AgInS2 (P3m1) | PET-OMat-S (machine-learned potential) | unit cell volume (4 atoms) 102.1 Å³
Ba2SrTi3O9 (Pm) | PBEsol | volume of the conventional unit cell 186.9 Å³ | number of formula units Z 1 | volume per atom 12.46 Å³
VNbCo6 (P-6m2) | PET-OMat-S (machine-learned potential) | unit-cell volume 92.25 Å³ | number of atoms in the cell 8 | volume per atom 11.53 Å³
zircon-type holmium vanadate | AM05 | cell volume (Z = 4) 312.7 Å³ | volume per atom 13.03 Å³
SbAlO3 (Pm-3m) | SevenNet-l3i5 (machine-learned potential) | volume of the unit cell (Z = 1) 52.87 Å³
CsLiTeCl6 (P312) | SevenNet-l3i5+D3(BJ) (machine-learned potential) | volume of the conventional unit cell (Z = 1) 288.2 Å³
β-Si3N4 (P63/m) | PBEsol | unit cell volume 147.9 Å³ | number of formula units Z 2 | volume per atom 10.56 Å³
NaFe2V3O8 (P43212) | r2SCAN+U | volume of the unit cell (Z = 4) 602.6 Å³ | volume per atom 10.76 Å³
ScYGaN3 (C2/c) | r²SCAN | volume of the unit cell (24 atoms) 287.9 Å³ | volume per atom 12.00 Å³
Pt3NiSi4 (P21/m) | PBEsol | volume of the unit cell (Z = 2) 226.1 Å³
GaAl2NAs2 (P3m1) | PET-MAD-S 1.6 (machine-learned potential) | volume of the conventional unit cell 110.7 Å³ | number of formula units Z 1
orthorhombic CsAgCl2 | rev-vdW-DF2 | cell volume 469.8 Å³ | number of atoms in the cell 16